Computed values

r²SCAN+rVV10 run on bismuth scandium telluride (BiSc3Te2) (space group #166) finished: unit cell volume (hexagonal axes) = 466.9 Å³, number of atoms in the cell = 18
PBEsol run on iridium cobalt silicide (IrCoSi4) (space group #166) finished: volume of the unit cell (hexagonal axes) = 498.8 Å³, number of atoms in the cell = 36
PET-OMat-S (machine-learned potential) run on In2GaAlSb4 (space group I-4) finished: volume of the unit cell = 530.3 Å³, number of formula units Z = 2, volume per atom = 33.15 Å³
r²SCAN+rVV10 run on bismuth sulfide (Bi5S7) (space group #12) finished: unit cell volume = 616.6 Å³, number of atoms in the cell = 24
r²SCAN+rVV10 run on thallium silver uranium sulfide (Tl2AgU2S6) (space group #12) finished: cell volume = 601.9 Å³, number of atoms in the cell = 22, volume per atom = 27.36 Å³
PET-MAD-S 1.6 (machine-learned potential) run on Cs4PCl (space group #187) finished: unit-cell volume (Z = 1) = 241.7 Å³, volume per atom = 40.28 Å³
r²SCAN+rVV10 run on tantalum niobium molybdenum carbide (Ta2Nb2MoC5) (space group #166) finished: volume of the conventional unit cell (hexagonal axes) = 329.5 Å³, number of atoms in the cell = 30, volume per atom = 10.98 Å³
r2SCAN run on NaCl-type TmS finished: unit cell volume = 158.3 Å³, number of atoms in the cell = 8
HSE03 run on nickel gallium phosphide (Ni5GaP) (space group #123) finished: volume of the conventional unit cell = 78.83 Å³, number of atoms in the cell = 7, volume per atom = 11.26 Å³
SevenNet-l3i5 (machine-learned potential) run on karrooite (MgTi2O5) finished: cell volume V = 374.1 Å³, number of atoms in the cell = 32
optB86b-vdW run on SbSeBr (space group #62) finished: conventional cell volume (12 atoms) = 374.9 Å³
r2SCAN run on VW4C4N (space group #156) finished: unit cell volume (10 atoms) = 101.0 Å³, volume per atom = 10.10 Å³
r²SCAN+rVV10 run on K4Ca2As2Te (space group #139) finished: unit-cell volume (18 atoms) = 653.8 Å³
r²SCAN+rVV10 run on iron vanadium selenide (Fe4VSe5) (space group #11) finished: cell volume V = 1632 Å³, number of atoms in the cell = 80, volume per atom = 20.40 Å³
rVV10 run on TiZrSSe3 (space group P3m1) finished: unit cell volume = 141.5 Å³, number of formula units Z = 1
WC run on niobium oxide (NbO2) (space group #12) finished: cell volume V = 321.9 Å³, number of atoms in the cell = 24
HISS run on SiC (space group P3m1) finished: conventional cell volume = 101.3 Å³, number of atoms in the cell = 10
MACE-MPA-0 (machine-learned potential) run on InGa3PSb3 (space group #6) finished: volume of the conventional unit cell = 232.2 Å³, number of atoms in the cell = 8
HSEsol run on titanium indium tin carbide (Ti4InSnC2) (space group #187) finished: unit cell volume = 115.2 Å³, number of atoms in the cell = 8
SCAN+rVV10 run on SrMgSSe (space group #160) finished: cell volume (hexagonal axes) = 282.0 Å³, number of atoms in the cell = 12, volume per atom = 23.50 Å³
MEAM (force field) run on Mn-Fe compound MnFe3 (space group #51) finished: volume of the conventional unit cell = 94.64 Å³, number of atoms in the cell = 8
r2SCAN run on Ag-Zn compound AgZn2 (space group #12) finished: conventional cell volume = 181.3 Å³, number of atoms in the cell = 12, volume per atom = 15.11 Å³
r²SCAN+rVV10 run on Li2MgZrO4 (space group Imm2) finished: unit cell volume = 157.1 Å³, number of atoms in the cell = 16
r²SCAN+rVV10 run on CoAsS (space group Pca21) finished: unit cell volume = 170.3 Å³, number of formula units Z = 4, volume per atom = 14.19 Å³